First-principles data

Calculations on Al₈SiO₁₄ (space group Pmc2₁) with r²SCAN yield a C11 of 366 GPa, a C12 of 99.4 GPa, a C13 of 73.9 GPa, a C22 of 152 GPa, a C23 of 68.3 GPa and a C33 of 198 GPa.
With r²SCAN+rVV10, we obtain for Ba₈Sb₄H₂O (space group I4/mmm) a C11 of 71.2 GPa, a C12 of 20.7 GPa, a C13 of 17.8 GPa, a C33 of 74.6 GPa, a C44 of 17.5 GPa and a C66 of 26.6 GPa.
With r²SCAN+rVV10, we obtain for MnNi₂S₆ (space group C2/m) a C46 of 7.3 GPa.
Calculations on IrSnK₃Cl₈ (space group Pmn2₁) with r²SCAN+rVV10 yield a C11 of 29.4 GPa, a C12 of 13.9 GPa, a C13 of 14.3 GPa, a C22 of 36.7 GPa, a C23 of 13.4 GPa and a C33 of 25.3 GPa.
With r²SCAN, we obtain for W₃CrO₁₂ (space group P1) a C11 of 84.1 GPa, a C12 of 7.1 GPa, a C13 of 6.0 GPa, a C22 of 119 GPa, a C23 of 49.1 GPa and a C33 of 136 GPa.
Calculations on Ga₃Pd₄Si (space group R3) with r²SCAN yield a C11 of 223 GPa, a C12 of 99.3 GPa, a C13 of 107 GPa, a C33 of 247 GPa, a C44 of 59.9 GPa and a C14 of 2.7 GPa.
With r²SCAN, we obtain for CuLaCaSeS₂ (space group Cmcm) a C44 of 6.2 GPa, a C55 of 29.1 GPa and a C66 of 27.6 GPa.
With r²SCAN, we obtain for NaBS₂O₈ (space group P2/c) a C11 of 34.3 GPa, a C12 of 22.8 GPa, a C13 of 27.5 GPa, a C22 of 50.1 GPa, a C23 of 13.1 GPa and a C33 of 111 GPa.